Calculated properties

Crystal & Symmetry & Theory & Calculated least direct gap [eV] & Calculated band gap with spin-orbit coupling [eV] \\
\hline
Bi4Sr3BaO12 & P1 & DFT-r2SCAN & 1.41 & 0.55 \\